Calculated properties

formula  symmetry  functional  remark  formation energy [eV/atom]  experiment
CaO$_{2}$V  #227  r2SCAN+U  -  -2.7  -
ordered CaSi$_{0.5}$Ge$_{1.5}$O$_{5}$  #2  DFT (PBEsol)  -  -2.3  -
MoNTi  #129  r2SCAN+SOC  -  -1.2  -
BeSi$_{4}$Te  #156  r2SCAN+rVV10  -  0.0  -
Br$_{6}$CdGe$_{2}$  #12  r2SCAN+rVV10  -  -0.9  -
tellurobismuthite (Bi$_{2}$Te$_{3}$)  -  PBE0  -  -0.3  formation enthalpy = -77.4 kJ/mol (298 K)
Pt$_{3}$SSeTl$_{2}$  #160  BLYP  doubtful: it includes the strain energy of another functional's geometry  -0.1  -
NaMgBO3  C2/c  DFT (r2SCAN)  -  -2.6  -
AgHgPS$_{4}$  #82  hybrid DFT (HSE06)  -  -0.3  -
BiGaInN  #31  PBEsol+D3(BJ)  doubtful: it includes the strain energy of another functional's geometry  0.2  -
RbIn2TaBr8  P2/m  r2SCAN+rVV10  -  -1.1  -
C$_{6}$H$_{3}$ClN$_{2}$O$_{4}$  #19  r2SCAN+rVV10  -  -0.1  -